Simulation summary

Formula	Symmetry	Case	Theory	Remark	Result
HfSe3 (hafnium triselenide)	#11	antimony dopant on a selenium site, at (0.61, 0.25, 0.83) on a 2e lattice site	DD-RSH-CAM	-	(+3/+2) CTL above the VBM 0.10 eV; (+3/+2) CTL below the CBM 0.91 eV; (+2/+1) CTL above the VBM 0.17 eV; (+2/+1) CTL below the CBM 0.85 eV; (+1/0) CTL above the VBM 0.50 eV; (+1/0) CTL below the CBM 0.51 eV
Ag2S (silver sulfide)	#63	free carriers (electrons)	r2SCAN with spin–orbit coupling	-	thermopower at 900 K for a doping level of 1e+18 cm⁻³ -559 μV K⁻¹; thermopower at 900 K for a doping level of 1e+19 cm⁻³ -364 μV K⁻¹; thermopower at 900 K for a doping level of 1e+20 cm⁻³ -194 μV K⁻¹; thermopower at 900 K for a doping level of 1e+21 cm⁻³ -105 μV K⁻¹
Ni14IrCu	#38	-	r2SCAN with spin–orbit coupling	-	spin magnetisation 0.71 T
InGaZnO4 (IGZO)	#10	indium monovacancy adjacent to a tin dopant on a gallium site, long-range-ordered alloy	DFT-HSE06	Sn_Ga–v_In(-1) can rearrange into a lower defect; Sn_Ga–v_In can rearrange into a lower defect	net spin moment at charge -1 1 μ_B
CaAsSe3	P1	-	r2SCAN+rVV10 shifted to the HSE06 gap	-	index of refraction at 43° to the a-axis for a wavelength of 589 nm 3.15; RI at 589 nm (14° from the c axis) 3.53; n (λ = 589 nm, E at 41° to b) 4.14
YGa5Al	#123	-	DFT-r2SCAN	-	colour parameter L* 90; a* (CIELAB colour) -1; CIELAB yellow-blue coordinate b* -1; CIELAB chroma 1
Sc7Ni3	#186	-	DFT-r2SCAN	-	plasma energy ħω_p 1.31 eV; rms electron group velocity at EF 0.98 ×10⁵ m/s; ρλ 30.5 ×10⁻¹⁶ Ω m²; minimum unscreened plasma frequency 1.29 eV; maximum Drude plasma frequency 1.36 eV; product of resistivity and electron mean free path along the most favourable axis 28.2 ×10⁻¹⁶ Ω m²
Y2Co3Ga	#194	(10-12) slab	RPBE	-	RPBE ΔE_ads(*N) -1.28 eV
SrZnNi2F8	Cmmm	-	r2SCAN+U	-	3d-projected electron count per Zn site in the occupied bands 10; occupied Zn 3d band center relative to the valence band maximum -3.09 eV; 3d-projected electron count per Ni site in the occupied bands 8.1; occupied Ni 3d band center relative to the valence band maximum -1.54 eV; 2p-projected electron count per F site in the occupied bands 5.7; occupied F 2p band center relative to the valence band maximum -2.57 eV
Y4Sb2PTe	#10	-	r2SCAN+rVV10	-	plasma energy ħω_p 3.61 eV; rms electron group velocity at EF 7.62 ×10⁵ m/s; ρλ 28.9 ×10⁻¹⁶ Ω m²; minimum unscreened plasma frequency 3.50 eV; maximum Drude plasma frequency 3.67 eV; product of resistivity and electron mean free path along the most favourable axis 28.2 ×10⁻¹⁶ Ω m²
Cr3CP	#63	treated as non-magnetic	DFT-PBEsol	-	mean atomic volume 10.2 Å3/atom
Cs4AgI2Cl	#10	-	r2SCAN+rVV10	-	mean atomic volume 51.1 Å3/atom